Computed values

Sr6Ge2NF [Fm-3m] / r2SCAN+SOC / energy separation between the VBM and the split-off band 0.14 eV / spin-orbit-induced spin splitting in the valence band 0.00 meV / linear spin-splitting coefficient for holes 0.00 eV Å / conduction-electron spin splitting 0.00 meV / CB spin-splitting coefficient α 0.00 eV Å
cubic Sr3GeO5 [P-43m] / r2SCAN+SOC / energy separation between the VBM and the split-off band 0.008 eV / spin-orbit-induced spin splitting in the valence band 0.00 meV / conduction-electron spin splitting 0.00 meV
cubic MgLu2S4 [Fd-3m] / r2SCAN+SOC / energy separation between the VBM and the split-off band 0.10 eV / spin-orbit-induced spin splitting in the valence band 0.00 meV / linear spin-splitting coefficient for holes 0.00 eV Å / conduction-electron spin splitting 0.00 meV / CB spin-splitting coefficient α 0.00 eV Å
rhombohedral TiCa3Sr3S8 [R-3m] / r2SCAN+SOC / energy separation between the VBM and the split-off band 0.093 eV / spin-orbit-induced spin splitting in the valence band 0.00 meV / linear spin-splitting coefficient for holes 0.00 eV Å / conduction-electron spin splitting 0.00 meV / CB spin-splitting coefficient α 0.00 eV Å
FrPaTe3 [Pm-3m] / r2SCAN+SOC / energy separation between the VBM and the split-off band 0.46 eV / spin-orbit-induced spin splitting in the valence band 0.00 meV / linear spin-splitting coefficient for holes 0.00 eV Å / conduction-electron spin splitting 0.00 meV / CB spin-splitting coefficient α 0.00 eV Å
monoclinic TaLiN2 [C2/c] / r2SCAN+SOC / energy separation between the VBM and the split-off band 0.16 eV / spin-orbit-induced spin splitting in the valence band 0.00 meV / linear spin-splitting coefficient for holes 0.00 eV Å / conduction-electron spin splitting 0.00 meV / CB spin-splitting coefficient α 0.00 eV Å
orthorhombic ZrBeSr2S5 [Cmc2_1] / r2SCAN+SOC / energy separation between the VBM and the split-off band 0.079 eV / spin-orbit-induced spin splitting in the valence band 18 meV / linear spin-splitting coefficient for holes 0.22 eV Å / conduction-electron spin splitting 0.00 meV
Sr2ZrTiO6 [Fm-3m] / r2SCAN+SOC / energy separation between the VBM and the split-off band 0.018 eV / spin-orbit-induced spin splitting in the valence band 0.00 meV / linear spin-splitting coefficient for holes 0.00 eV Å / conduction-band split-off energy 0.041 eV / conduction-electron spin splitting 0.00 meV
cubic GaCoFeTi [F-43m] / r2SCAN+SOC / energy separation between the VBM and the split-off band 0.025 eV / spin-orbit-induced spin splitting in the valence band 0.00 meV / conduction-electron spin splitting 0.00 meV
RaCd2P2 [P-3m1] / r2SCAN+SOC / energy separation between the VBM and the split-off band 0.11 eV / spin-orbit-induced spin splitting in the valence band 0.00 meV / linear spin-splitting coefficient for holes 0.00 eV Å / conduction-electron spin splitting 0.00 meV / CB spin-splitting coefficient α 0.00 eV Å